DFT results

Within r²SCAN + spin-orbit coupling, conduction-band electrons in YAgF4 in P4/mmm is found to have a Seebeck coefficient S at T = 600 K and doping concentration 1e+18 cm⁻³ of -513 uV/K, a Seebeck coefficient S at T = 600 K and doping concentration 1e+19 cm⁻³ of -317 uV/K and a Seebeck coefficient S at T = 600 K and doping concentration 1e+20 cm⁻³ of -138 uV/K.
Free holes in Ba3Mo2O9 in R-3c was studied in r²SCAN + spin-orbit coupling (remark: The holes are so heavy that they may hop rather than move in bands, which the calculation assumes), where its Seebeck coefficient S at T = 600 K and doping concentration 1e+18 cm⁻³ equals 762 uV/K, its Seebeck coefficient S at T = 600 K and doping concentration 1e+19 cm⁻³ equals 563 uV/K, its Seebeck coefficient S at T = 600 K and doping concentration 1e+20 cm⁻³ equals 365 uV/K and its Seebeck coefficient S at T = 600 K and doping concentration 1e+21 cm⁻³ equals 168 uV/K.
Within HSE06 + spin-orbit coupling, conduction-band electrons in HfTi2Ni4As4 in Pm is found to have a Seebeck coefficient S at T = 600 K and doping concentration 1e+18 cm⁻³ of -2 uV/K, a Seebeck coefficient S at T = 600 K and doping concentration 1e+19 cm⁻³ of -2 uV/K, a Seebeck coefficient S at T = 600 K and doping concentration 1e+20 cm⁻³ of -8 uV/K and a Seebeck coefficient S at T = 600 K and doping concentration 1e+21 cm⁻³ of -41 uV/K.
Within HSE06 + spin-orbit coupling, conduction-band electrons in InSe3 in P1 is found to have a Seebeck coefficient S at T = 600 K and doping concentration 1e+18 cm⁻³ of -501 uV/K, a Seebeck coefficient S at T = 600 K and doping concentration 1e+19 cm⁻³ of -309 uV/K, a Seebeck coefficient S at T = 600 K and doping concentration 1e+20 cm⁻³ of -146 uV/K and a Seebeck coefficient S at T = 600 K and doping concentration 1e+21 cm⁻³ of -38 uV/K.
Free holes in YSiTe3 in P-31m was studied in r²SCAN + spin-orbit coupling (remark: The undoped crystal's own electrons and holes change the coefficient by 10 μV/K or more up to 10¹⁸ per cm³ at 900 K, and the second set's often at heavier doping and lower temperature too. Those values hang on the gap, and on giving electrons and holes the same relaxation time. r2SCAN usually makes a gap too narrow. HSE06 gives these bands a gap of 1.21 eV), where its Seebeck coefficient S at T = 600 K and doping concentration 1e+18 cm⁻³ equals 612 uV/K, its Seebeck coefficient S at T = 600 K and doping concentration 1e+19 cm⁻³ equals 415 uV/K, its Seebeck coefficient S at T = 600 K and doping concentration 1e+20 cm⁻³ equals 228 uV/K and its Seebeck coefficient S at T = 600 K and doping concentration 1e+21 cm⁻³ equals 89 uV/K.
Within r²SCAN + spin-orbit coupling, free holes in Bi4O7 in P-1 (remark: The undoped crystal's own electrons and holes change the coefficient by 10 μV/K or more up to 10¹⁸ per cm³ at 900 K, and the second set's often at heavier doping and lower temperature too. Those values hang on the gap, and on giving electrons and holes the same relaxation time. r2SCAN usually makes a gap too narrow. HSE06 gives these bands a gap of 2.14 eV) is found to have a Seebeck coefficient S at T = 600 K and doping concentration 1e+18 cm⁻³ of 759 uV/K, a Seebeck coefficient S at T = 600 K and doping concentration 1e+19 cm⁻³ of 560 uV/K, a Seebeck coefficient S at T = 600 K and doping concentration 1e+20 cm⁻³ of 362 uV/K and a Seebeck coefficient S at T = 600 K and doping concentration 1e+21 cm⁻³ of 162 uV/K.
Within HSE06 + spin-orbit coupling, free holes in HfPdSi in Pnma is found to have a Seebeck coefficient S at T = 600 K and doping concentration 1e+18 cm⁻³ of -1 uV/K, a Seebeck coefficient S at T = 600 K and doping concentration 1e+19 cm⁻³ of 1 uV/K, a Seebeck coefficient S at T = 600 K and doping concentration 1e+20 cm⁻³ of 18 uV/K and a Seebeck coefficient S at T = 600 K and doping concentration 1e+21 cm⁻³ of 60 uV/K.
Within HSE06 + spin-orbit coupling, conduction-band electrons in Sr3Mo2N6 in Imm2 is found to have a Seebeck coefficient S at T = 600 K and doping concentration 1e+18 cm⁻³ of -594 uV/K, a Seebeck coefficient S at T = 600 K and doping concentration 1e+19 cm⁻³ of -396 uV/K, a Seebeck coefficient S at T = 600 K and doping concentration 1e+20 cm⁻³ of -205 uV/K and a Seebeck coefficient S at T = 600 K and doping concentration 1e+21 cm⁻³ of -65 uV/K.
Conduction-band electrons in Cu4CdZnSn2S8 in P-42m was studied in r²SCAN + spin-orbit coupling (remark: The undoped crystal's own electrons and holes change the coefficient by 10 μV/K or more up to 10¹⁸ per cm³ at 600 K and up to 10¹⁹ at 900 K, and the second set's often at heavier doping and lower temperature too. Those values hang on the gap, and on giving electrons and holes the same relaxation time. r2SCAN usually makes a gap too narrow. HSE06 gives these bands a gap of 1.13 eV), where its Seebeck coefficient S at T = 600 K and doping concentration 1e+18 cm⁻³ equals -205 uV/K, its Seebeck coefficient S at T = 600 K and doping concentration 1e+19 cm⁻³ equals -143 uV/K and its Seebeck coefficient S at T = 600 K and doping concentration 1e+20 cm⁻³ equals -70 uV/K.
Within r²SCAN + spin-orbit coupling, holes in BaLu2O4 in Pnma is found to have a Seebeck coefficient S at T = 600 K and doping concentration 1e+18 cm⁻³ of 760 uV/K, a Seebeck coefficient S at T = 600 K and doping concentration 1e+19 cm⁻³ of 561 uV/K, a Seebeck coefficient S at T = 600 K and doping concentration 1e+20 cm⁻³ of 364 uV/K and a Seebeck coefficient S at T = 600 K and doping concentration 1e+21 cm⁻³ of 177 uV/K.
Free holes in RbC8 in Fddd was studied in r²SCAN + spin-orbit coupling (remark: The undoped crystal's own electrons and holes change the coefficient by 10 μV/K or more up to 10²¹ per cm³ at 300 K, up to 10²¹ at 600 K and up to 10²¹ at 900 K, and the second set's often at heavier doping and lower temperature too. Those values, of which some even have their sign reversed, hang on the overlap, and on giving electrons and holes the same relaxation time. r2SCAN can close a real gap. HSE06 gives these bands no gap), where its Seebeck coefficient S at T = 600 K and doping concentration 1e+18 cm⁻³ equals -14 uV/K, its Seebeck coefficient S at T = 600 K and doping concentration 1e+19 cm⁻³ equals -14 uV/K, its Seebeck coefficient S at T = 600 K and doping concentration 1e+20 cm⁻³ equals -14 uV/K and its Seebeck coefficient S at T = 600 K and doping concentration 1e+21 cm⁻³ equals -16 uV/K.
Holes in CaGa2SnO6 in R-3 was studied in r²SCAN + spin-orbit coupling, where its Seebeck coefficient S at T = 600 K and doping concentration 1e+18 cm⁻³ equals 894 uV/K, its Seebeck coefficient S at T = 600 K and doping concentration 1e+19 cm⁻³ equals 696 uV/K, its Seebeck coefficient S at T = 600 K and doping concentration 1e+20 cm⁻³ equals 498 uV/K and its Seebeck coefficient S at T = 600 K and doping concentration 1e+21 cm⁻³ equals 300 uV/K.
Conduction-band electrons in K3ReO2(CN)4 in P-1 was studied in HSE06 + spin-orbit coupling (remark: The electrons are so heavy that they may hop rather than move in bands, which the calculation assumes), where its Seebeck coefficient S at T = 600 K and doping concentration 1e+18 cm⁻³ equals -766 uV/K, its Seebeck coefficient S at T = 600 K and doping concentration 1e+19 cm⁻³ equals -568 uV/K, its Seebeck coefficient S at T = 600 K and doping concentration 1e+20 cm⁻³ equals -369 uV/K and its Seebeck coefficient S at T = 600 K and doping concentration 1e+21 cm⁻³ equals -161 uV/K.
Free holes in wurtzite-stannite Cu2CdSiSe4 was studied in HSE06 + spin-orbit coupling, where its Seebeck coefficient S at T = 600 K and doping concentration 1e+18 cm⁻³ equals 598 uV/K, its Seebeck coefficient S at T = 600 K and doping concentration 1e+19 cm⁻³ equals 402 uV/K, its Seebeck coefficient S at T = 600 K and doping concentration 1e+20 cm⁻³ equals 225 uV/K and its Seebeck coefficient S at T = 600 K and doping concentration 1e+21 cm⁻³ equals 105 uV/K.
Within HSE06 + spin-orbit coupling, conduction-band electrons in Ag2HgSiSe2S2 in Fmm2 is found to have a Seebeck coefficient S at T = 600 K and doping concentration 1e+18 cm⁻³ of -361 uV/K, a Seebeck coefficient S at T = 600 K and doping concentration 1e+19 cm⁻³ of -176 uV/K and a Seebeck coefficient S at T = 600 K and doping concentration 1e+20 cm⁻³ of -62 uV/K.
Free holes in KAuF6 in R-3m was studied in r²SCAN + spin-orbit coupling (remark: The holes are so heavy that they may hop rather than move in bands, which the calculation assumes), where its Seebeck coefficient S at T = 600 K and doping concentration 1e+18 cm⁻³ equals 839 uV/K, its Seebeck coefficient S at T = 600 K and doping concentration 1e+19 cm⁻³ equals 641 uV/K, its Seebeck coefficient S at T = 600 K and doping concentration 1e+20 cm⁻³ equals 442 uV/K and its Seebeck coefficient S at T = 600 K and doping concentration 1e+21 cm⁻³ equals 239 uV/K.
Conduction-band electrons in FeSi4P4 in P1 was studied in HSE06 + spin-orbit coupling, where its Seebeck coefficient S at T = 600 K and doping concentration 1e+18 cm⁻³ equals -584 uV/K, its Seebeck coefficient S at T = 600 K and doping concentration 1e+19 cm⁻³ equals -388 uV/K, its Seebeck coefficient S at T = 600 K and doping concentration 1e+20 cm⁻³ equals -206 uV/K and its Seebeck coefficient S at T = 600 K and doping concentration 1e+21 cm⁻³ equals -71 uV/K.
Within HSE06 + spin-orbit coupling, holes in MgTi2O2(PO4)2 in P21/c is found to have a Seebeck coefficient S at T = 600 K and doping concentration 1e+18 cm⁻³ of 795 uV/K, a Seebeck coefficient S at T = 600 K and doping concentration 1e+19 cm⁻³ of 597 uV/K, a Seebeck coefficient S at T = 600 K and doping concentration 1e+20 cm⁻³ of 399 uV/K and a Seebeck coefficient S at T = 600 K and doping concentration 1e+21 cm⁻³ of 202 uV/K.
Within r²SCAN + spin-orbit coupling, conduction-band electrons in YAgW2O8 in C2/m is found to have a Seebeck coefficient S at T = 600 K and doping concentration 1e+18 cm⁻³ of -761 uV/K, a Seebeck coefficient S at T = 600 K and doping concentration 1e+19 cm⁻³ of -562 uV/K, a Seebeck coefficient S at T = 600 K and doping concentration 1e+20 cm⁻³ of -364 uV/K and a Seebeck coefficient S at T = 600 K and doping concentration 1e+21 cm⁻³ of -162 uV/K.
Within HSE06 + spin-orbit coupling, conduction-band electrons in HgCd2S3 in Cmc21 is found to have a Seebeck coefficient S at T = 600 K and doping concentration 1e+18 cm⁻³ of -339 uV/K, a Seebeck coefficient S at T = 600 K and doping concentration 1e+19 cm⁻³ of -158 uV/K and a Seebeck coefficient S at T = 600 K and doping concentration 1e+20 cm⁻³ of -49 uV/K.
Holes in K2P2S6 in Immm was studied in r²SCAN + spin-orbit coupling, where its Seebeck coefficient S at T = 600 K and doping concentration 1e+18 cm⁻³ equals 685 uV/K, its Seebeck coefficient S at T = 600 K and doping concentration 1e+19 cm⁻³ equals 487 uV/K, its Seebeck coefficient S at T = 600 K and doping concentration 1e+20 cm⁻³ equals 289 uV/K and its Seebeck coefficient S at T = 600 K and doping concentration 1e+21 cm⁻³ equals 103 uV/K.
Holes in 2H-AgInO2 in P63/mmc was studied in HSE06 + spin-orbit coupling, where its Seebeck coefficient S at T = 600 K and doping concentration 1e+18 cm⁻³ equals 825 uV/K, its Seebeck coefficient S at T = 600 K and doping concentration 1e+19 cm⁻³ equals 627 uV/K, its Seebeck coefficient S at T = 600 K and doping concentration 1e+20 cm⁻³ equals 428 uV/K and its Seebeck coefficient S at T = 600 K and doping concentration 1e+21 cm⁻³ equals 226 uV/K.
Conduction-band electrons in Föppl-structure Li2O2 was studied in r²SCAN + spin-orbit coupling, where its Seebeck coefficient S at T = 600 K and doping concentration 1e+18 cm⁻³ equals -628 uV/K, its Seebeck coefficient S at T = 600 K and doping concentration 1e+19 cm⁻³ equals -431 uV/K, its Seebeck coefficient S at T = 600 K and doping concentration 1e+20 cm⁻³ equals -239 uV/K and its Seebeck coefficient S at T = 600 K and doping concentration 1e+21 cm⁻³ equals -88 uV/K.
Conduction-band electrons in IrSF in P3m1 was studied in HSE06 + spin-orbit coupling, where its Seebeck coefficient S at T = 600 K and doping concentration 1e+18 cm⁻³ equals -741 uV/K, its Seebeck coefficient S at T = 600 K and doping concentration 1e+19 cm⁻³ equals -543 uV/K, its Seebeck coefficient S at T = 600 K and doping concentration 1e+20 cm⁻³ equals -347 uV/K and its Seebeck coefficient S at T = 600 K and doping concentration 1e+21 cm⁻³ equals -166 uV/K.
Within r²SCAN + spin-orbit coupling, conduction-band electrons in Ba3Hf2O7 in I4/mmm is found to have a Seebeck coefficient S at T = 600 K and doping concentration 1e+18 cm⁻³ of -648 uV/K, a Seebeck coefficient S at T = 600 K and doping concentration 1e+19 cm⁻³ of -451 uV/K, a Seebeck coefficient S at T = 600 K and doping concentration 1e+20 cm⁻³ of -264 uV/K and a Seebeck coefficient S at T = 600 K and doping concentration 1e+21 cm⁻³ of -102 uV/K.
Within HSE06 + spin-orbit coupling, free holes in LuBi2O4I in P4/mmm is found to have a Seebeck coefficient S at T = 600 K and doping concentration 1e+18 cm⁻³ of 671 uV/K, a Seebeck coefficient S at T = 600 K and doping concentration 1e+19 cm⁻³ of 473 uV/K, a Seebeck coefficient S at T = 600 K and doping concentration 1e+20 cm⁻³ of 275 uV/K and a Seebeck coefficient S at T = 600 K and doping concentration 1e+21 cm⁻³ of 97 uV/K.
Free holes in Pb3O4 in P42/mbc was studied in r²SCAN + spin-orbit coupling, where its Seebeck coefficient S at T = 600 K and doping concentration 1e+18 cm⁻³ equals 727 uV/K, its Seebeck coefficient S at T = 600 K and doping concentration 1e+19 cm⁻³ equals 529 uV/K, its Seebeck coefficient S at T = 600 K and doping concentration 1e+20 cm⁻³ equals 332 uV/K and its Seebeck coefficient S at T = 600 K and doping concentration 1e+21 cm⁻³ equals 139 uV/K.
Within HSE06 + spin-orbit coupling, holes in Zn2SnO4 in Cmmm is found to have a Seebeck coefficient S at T = 600 K and doping concentration 1e+18 cm⁻³ of 808 uV/K, a Seebeck coefficient S at T = 600 K and doping concentration 1e+19 cm⁻³ of 610 uV/K, a Seebeck coefficient S at T = 600 K and doping concentration 1e+20 cm⁻³ of 412 uV/K and a Seebeck coefficient S at T = 600 K and doping concentration 1e+21 cm⁻³ of 213 uV/K.
Free holes in RuTe2 in Pa-3 was studied in r²SCAN + spin-orbit coupling (remark: The undoped crystal's own electrons and holes change the coefficient by 10 μV/K or more up to 10¹⁸ per cm³ at 300 K, up to 10²⁰ at 600 K and up to 10²¹ at 900 K, and the second set's often at heavier doping and lower temperature too. Those values, of which some even have their sign reversed, hang on the gap, and on giving electrons and holes the same relaxation time. r2SCAN usually makes a gap too narrow. HSE06 gives these bands a gap of 0.72 eV), where its Seebeck coefficient S at T = 600 K and doping concentration 1e+18 cm⁻³ equals -153 uV/K, its Seebeck coefficient S at T = 600 K and doping concentration 1e+19 cm⁻³ equals -99 uV/K, its Seebeck coefficient S at T = 600 K and doping concentration 1e+20 cm⁻³ equals 348 uV/K and its Seebeck coefficient S at T = 600 K and doping concentration 1e+21 cm⁻³ equals 251 uV/K.
Conduction-band electrons in Ba2SiSe4 in P21/m was studied in r²SCAN + spin-orbit coupling, where its Seebeck coefficient S at T = 600 K and doping concentration 1e+18 cm⁻³ equals -632 uV/K, its Seebeck coefficient S at T = 600 K and doping concentration 1e+19 cm⁻³ equals -434 uV/K, its Seebeck coefficient S at T = 600 K and doping concentration 1e+20 cm⁻³ equals -242 uV/K and its Seebeck coefficient S at T = 600 K and doping concentration 1e+21 cm⁻³ equals -94 uV/K.
Holes in Sr3ScIrO6 in R-3c was studied in r²SCAN + spin-orbit coupling (remark: The holes are so heavy that they may hop rather than move in bands, which the calculation assumes), where its Seebeck coefficient S at T = 600 K and doping concentration 1e+18 cm⁻³ equals 804 uV/K, its Seebeck coefficient S at T = 600 K and doping concentration 1e+19 cm⁻³ equals 605 uV/K, its Seebeck coefficient S at T = 600 K and doping concentration 1e+20 cm⁻³ equals 406 uV/K and its Seebeck coefficient S at T = 600 K and doping concentration 1e+21 cm⁻³ equals 202 uV/K.
Free holes in CdS in P63mc was studied in HSE06 + spin-orbit coupling, where its Seebeck coefficient S at T = 600 K and doping concentration 1e+18 cm⁻³ equals 668 uV/K, its Seebeck coefficient S at T = 600 K and doping concentration 1e+19 cm⁻³ equals 470 uV/K, its Seebeck coefficient S at T = 600 K and doping concentration 1e+20 cm⁻³ equals 276 uV/K and its Seebeck coefficient S at T = 600 K and doping concentration 1e+21 cm⁻³ equals 110 uV/K.